First-principles data

| compound | symmetry | case | method | remark | S (300 K, doping 1e+18 cm⁻³) [μV/K] | S (300 K, doping 1e+19 cm⁻³) [μV/K] | S (300 K, doping 1e+20 cm⁻³) [μV/K] | S (300 K, doping 1e+21 cm⁻³) [μV/K] |
|---|---|---|---|---|---|---|---|---|
| SrCaLaSbO6 | Pc | conduction electrons | HSE06+SOC | - | -405 | -215 | -72 | -25 |
| Zn2P2S6 | C2/m | conduction electrons | r2SCAN+SOC | - | -369 | -183 | -67 | -76 |
| AgIn2SbTe2 | Cmc2_1 | holes | HSE06+SOC | - | 404 | 219 | 97 | 21 |
| Ca5Ga2Sb6 | Pbam | holes | HSE06+SOC | - | 487 | 300 | 128 | 7 |
| LaSF | P4/nmm | holes | r2SCAN+SOC | - | 574 | 378 | 197 | 80 |
| Ca2CdP2 | Cmc2_1 | conduction electrons | HSE06+SOC | - | -465 | -274 | -125 | -40 |
| BaZnPF | P4/nmm | holes | r2SCAN+SOC | The undoped crystal's own electrons and holes change the coefficient by 10 μV/K or more up to 10¹⁸ per cm³ at 600 K and up to 10¹⁹ at 900 K, and the second set's often at heavier doping and lower temperature too. Those values hang on the gap, and on giving electrons and holes the same relaxation time. r2SCAN usually makes a gap too narrow. HSE06 gives these bands a gap of 1.19 eV | 590 | 393 | 206 | 45 |
| CaLaCuSe2S | Cmcm | holes | r2SCAN+SOC | - | 583 | 388 | 212 | 88 |